ordered Ta1.5Nb1.5Zn2 (space group Amm2) by PBEsol => cell volume 323.2 Å³, number of atoms in the cell 20